First-principles data

Cs2CaCuCl6 (I4/mmm) by r²SCAN+rVV10 => electron mass (in the ab plane) 7.3 m_e, electron mass (along c) 5.9 m_e
triclinic BaAg(SeO4)2 (P-1, #2) by r2SCAN meta-GGA => electron mass (at 9° from a) 7.0 m_e
tetragonal silver(II) sulfate (I-4, #82) by r2SCAN meta-GGA => electron mass (in the ab plane) 3.8 m_e
triclinic C22H28N2NiO10 (P-1, #2) by r²SCAN+rVV10 => electron mass (at 6° from c) 2.2 m_e, electron mass (at 19° from the normal to the ac plane) 7.4 m_e, electron mass (at 24° from a) 28 m_e
rhombohedral LaInS2 (R3m, #160) by r²SCAN+rVV10 => electron mass (in the ab plane) 1.2 m_e, electron mass (along c) 3.4 m_e
orthorhombic Cu2TiS3 (Cmc21, #36) by r2SCAN meta-GGA => electron mass (along c) 0.90 m_e, electron mass (along a) 1.2 m_e, electron mass (along b) 1.3 m_e
triclinic vanadium trioxide (P1, #1) by r²SCAN+U => electron mass (at 16° from c) 14 m_e, electron mass (at 24° from [110]) 23 m_e, electron mass (at 21° from the normal to the bc plane) 32 m_e
orthorhombic Cm2Se2S (Cmcm, #63) by r²SCAN+rVV10 => electron mass (along a) 0.30 m_e, electron mass (along b) 0.69 m_e, electron mass (along c) 0.84 m_e
rhombohedral manganese dioxide (R-3m, #166) by r²SCAN+U+rVV10 => electron mass (in the ab plane) 0.84 m_e, electron mass (along c) 1.4 m_e
tetragonal Sr2Cu2CoO2S2 (I4/mmm, #139) by r2SCAN meta-GGA => electron mass (in the ab plane) 1.9 m_e, electron mass (along c) 0.83 m_e
hexagonal Ca3As2P (P-62m, #189) by r²SCAN+rVV10 => electron mass (in the ab plane) 2.8 m_e, electron mass (along c) 0.066 m_e
orthorhombic Sr5(BO3)3F (Pnma, #62) by r2SCAN meta-GGA => electron mass (along a) 0.49 m_e, electron mass (along b) 0.56 m_e, electron mass (along c) 0.61 m_e